First-principles data

[DFT (r2SCAN)] Zr2MnOs3 in R-3m: Zr atomic magnetic moment μ(Zr) = -0.12 μB, Mn atomic magnetic moment μ(Mn) = 3.06 μB, Os atomic magnetic moment μ(Os) = -0.11 μB
[DFT (r2SCAN)] NaLaZr2O6 in P4/mmm: average volume per atom = 13.9 A^3/atom